Calculations on orthorhombic Ni₃Sb with r²SCAN, harmonic, at constant volume yield a constant-volume heat capacity at 298 K (r2SCAN, harmonic approximation) of 94.4 J/(mol K).
With r²SCAN, harmonic, at constant volume, we obtain for LiBaSb (P6₃/mmc, No. 194) a constant-volume heat capacity at 298 K (r2SCAN, harmonic approximation) of 70.2 J/(mol K).
With r²SCAN, harmonic, at constant volume, we obtain for TmRh₃B₂ (P6/mmm, No. 191) a constant-volume heat capacity at 298 K (r2SCAN, harmonic approximation) of 129.6 J/(mol K).
With r²SCAN, harmonic, at constant volume, we obtain for beryllium polonide (BePo) (P6₃mc, No. 186) a constant-volume heat capacity at 298 K (r2SCAN, harmonic approximation) of 42.6 J/(mol K).
With r²SCAN+rVV10, harmonic, at constant volume, we obtain for CsCuCdTe₂ (I4̄m2, No. 119) (element: Cu) a constant-volume heat capacity at 298 K (r2SCAN, harmonic approximation) of 123.0 J/(mol K).
Calculations on VOF3 (Imm2) with r²SCAN+D4, harmonic, at constant volume yield a constant-volume heat capacity at 298 K (r2SCAN, harmonic approximation) of 95.5 J/(mol K).
With r²SCAN, harmonic, at constant volume, we obtain for ZrP (Fm-3m) (at: L) a constant-volume heat capacity at 298 K (r2SCAN, harmonic approximation) of 44.6 J/(mol K).
With r²SCAN, harmonic, at constant volume, we obtain for Li₂BiInS₄ (C2/c, No. 15) a constant-volume heat capacity at 298 K (r2SCAN, harmonic approximation) of 187.2 J/(mol K).
Calculations on barium orthotitanate (Ba2TiO4) (C2/m, No. 12) with r²SCAN, harmonic, at constant volume yield a constant-volume heat capacity at 298 K (r2SCAN, harmonic approximation) of 143.5 J/(mol K). As measured, Ba2TiO4 (P21/c) has a heat capacity of 145.59 J/(mol K) (298 K).
Calculations on Li₂ZnGeTe₄ (I4̄, No. 82) with r²SCAN+rVV10, harmonic, at constant volume yield a constant-volume heat capacity at 298 K (r2SCAN, harmonic approximation) of 185.6 J/(mol K).
Calculations on Ta₃Te₄ (P6₃/m, No. 176) (element: Te) with r²SCAN+rVV10, harmonic, at constant volume yield a constant-volume heat capacity at 298 K (r2SCAN, harmonic approximation) of 168.7 J/(mol K).
Calculations on Rb₃AgO (P6₃/mmc, No. 194) (element: Ag) with r²SCAN, harmonic, at constant volume yield a constant-volume heat capacity at 298 K (r2SCAN, harmonic approximation) of 120.5 J/(mol K).